In3GaP2As2 (space group Amm2), +1.12% shear strain between [100] and [010] / HSE06 / mean nearest-neighbor separation 2.502 Å / shortest P nearest-neighbour distance 2.466 Å / longest P bond length in the first coordination shell 2.588 Å
Ti5NbMn6 (space group Immm, no. 71) / r2SCAN / Drude plasma frequency 4.83 eV / Fermi-surface rms average of vF 4.02 ×10⁵ m/s / resistivity–mean free path product (ρλ) 9.29 ×10⁻¹⁶ Ω m² / lowest plasma frequency ωp 4.53 eV / maximum Drude plasma frequency 5.25 eV / ρλ product along the best axis 7.64 ×10⁻¹⁶ Ω m²
C16H18 (space group C2/c, no. 15) / r2SCAN+rVV10 / formation energy per atom -0.05 eV atom⁻¹
LaYOs4 (space group F-43m, no. 216) / SevenNet-0 (machine-learned potential) / Voigt–Reuss–Hill shear modulus 12.22 GPa / Hill-averaged Young's modulus 35.88 GPa / elastic modulus C11 195.2 GPa / elastic modulus C12 183.2 GPa / elastic modulus C44 19.62 GPa / Voigt-Reuss-Hill Poisson ratio ν_VRH 0.468
Bi2OSe2 (space group C2/m, no. 12), at the lattice parameters of Bi2OS2 / SevenNet-0+D3(BJ) (machine-learned potential) / lowest ω_opt(Γ) (< 0 if imaginary) 37.68 cm⁻¹
Fe4AlGe (space group P3m1, no. 156) / r2SCAN / volume 12.3 Å³/atom
La3YIn4S12 (space group Pm) / r2SCAN (remark: doubtful: the cell and its end members may not have kept one structure) / formation energy referenced to the Pnma phases of YInS3 and LaInS3 2.756 meV per atom
ZnTe, Zn on the Te site / r2SCAN+rVV10 with HSE06 band edges / ε(−/2−) − Ev 1.88 eV / Ec − ε(−/2−) 0.44 eV